Crystal, Symmetry, Functional, Result
Sr4NiAu, Pmc21, r²SCAN, density ρ 4.50 g/cm3; energy relative to competing phases 51 meV atom⁻¹; cohesive energy (E_coh) 2.80 eV per atom; electronic DOS g(EF) 0.70 per eV per atom
RbNi3AlO8, Cm, r2SCAN+rVV10, density ρ 5.35 g/cm3; energy relative to competing phases 27 meV atom⁻¹; cohesive energy (E_coh) 4.80 eV per atom